Calculated properties

Q: What does DFT-r2SCAN give for AgBPdPt₂ (No. 123)?
A: The palladium electric field gradient (EFG) asymmetry parameter is 0.00, the principal EFG component Vzz at the Ag site is -1.76 ×10²¹ V/m² and the silver electric field gradient (EFG) asymmetry parameter is 0.00.

Task: estimate the DFT-r2SCAN result for Y3NiGa3Ge2 (P-62m).
Answer: principal EFG component Vzz at the Ga site -6.95 ×10²¹ V/m², gallium electric field gradient (EFG) asymmetry parameter 0.24, unsigned quadrupole coupling constant (QCC) of Ga 28.7 MHz, Ga NQR frequency ν_NQR (highest line) 14.5 MHz, principal EFG component Vzz at the Ge site -12.5 ×10²¹ V/m² and germanium electric field gradient (EFG) asymmetry parameter 0.00

Task: estimate the HISS result for Cl₂K (No. 12).
Answer: calculated band gap Eg 5.19 eV

Q: What does r2SCAN+rVV10 give for C₄H₁₀BaN₈O₆ (No. 2)?
A: The incompressibility is 25 GPa.